Calculations on Zn2SbTi3O8 in R-3m, No. 166 with PBEsol yield a volume of the conventional unit cell (hexagonal axes, Z = 3) of 477.4 Å³.
Calculations on Sn3ZnO4 in P-1, No. 2 with PBE+D3(BJ) yield a unit cell volume of 277.3 Å³, a number of atoms in the cell of 16 and a volume per atom of 17.33 Å³.
With HSE06+D3(BJ), we obtain for In3GaSe4I4 in P1 a conventional cell volume (12 atoms) of 382.6 Å³.
Calculations on ordered Zn2AsI0.5Br0.5 in I-4, No. 82 with MACE-MPA-0 (machine-learned potential) yield a unit cell volume (16 atoms) of 438.9 Å³.
With r²SCAN, we obtain for W a unit cell volume of 31.94 Å³ and a number of atoms in the cell of 2.
With PBEsol, we obtain for ErPdCu4 in F-43m, No. 216 a unit-cell volume (Z = 4) of 336.1 Å³.
With PBEsol, we obtain for TaPt2Se3Te3 in Cm, No. 8 a cell volume V (18 atoms) of 438.4 Å³ and a volume per atom of 24.35 Å³.
Calculations on PH2F3 in Cm, No. 8 with r2SCAN+D4 yield a unit cell volume of 439.9 Å³ and a number of atoms in the cell of 36.
With MACE-MPA-0 (machine-learned potential), we obtain for TiCo in Pm-3m, No. 221 (remark: not the ground state) a cell volume of 26.54 Å³, a number of atoms in the cell of 2 and a volume per atom of 13.27 Å³.
With PBEsol, we obtain for BaRu2P2 in I4/mmm, No. 139 a unit-cell volume of 192.4 Å³ and a number of atoms in the cell of 10.
Calculations on IrAl5 in R-3c, No. 167 with revPBE yield a conventional cell volume (hexagonal axes) of 558.2 Å³ and a number of formula units Z of 6.
With HSE06, we obtain for LiNbO3-type ZnSnO3 in R3c a volume of the unit cell (hexagonal axes) of 336.6 Å³, a number of formula units Z of 6 and a volume per atom of 11.22 Å³.
With PET-OMat-S (machine-learned potential), we obtain for LiFeS2 in C2/m, No. 12 a conventional cell volume of 113.4 Å³ and a number of atoms in the cell of 8.
Calculations on Na5WO4N in Cmc21, No. 36 with r2SCAN+rVV10 yield a volume of the conventional unit cell (Z = 4) of 588.3 Å³.
Calculations on HfTaGe in I4/mmm with r²SCAN yield a conventional cell volume of 218.6 Å³, a number of atoms in the cell of 12 and a volume per atom of 18.22 Å³.
With r2SCAN+D4, we obtain for PClF4 in Cmcm, No. 63 a unit cell volume (24 atoms) of 395.8 Å³ and a volume per atom of 16.49 Å³.
With PET-MAD-S 1.6 (machine-learned potential), we obtain for ordered In0.5Al0.5P in P3m1, No. 156 a cell volume (4 atoms) of 92.16 Å³.
Calculations on AgNbSe3 in Pnma with r2SCAN+rVV10 yield a unit cell volume of 500.2 Å³ and a number of atoms in the cell of 20.
Calculations on BeB2O4 in Cc, No. 9 with HSE06 yield a cell volume of 396.5 Å³ and a number of formula units Z of 8.
Calculations on Pd3ZnAl2 in P4/mmm, No. 123 with r²SCAN yield a cell volume V (6 atoms) of 84.72 Å³.
With r²SCAN, we obtain for MgPd2Ag2 in C2/m, No. 12 a conventional cell volume (Z = 2) of 161.8 Å³ and a volume per atom of 16.18 Å³.
With r2SCAN+rVV10, we obtain for CrSeBr in P3m1, No. 156 a unit cell volume of 69.34 Å³, a number of atoms in the cell of 3 and a volume per atom of 23.11 Å³.
Calculations on WPt3Zn2 in P4/mmm, No. 123 with HSEsol yield a unit-cell volume (Z = 1) of 85.49 Å³ and a volume per atom of 14.25 Å³.
Calculations on CsSrI3 in R-3, No. 148 with HSE06 yield a unit cell volume (hexagonal axes, 30 atoms) of 1681 Å³.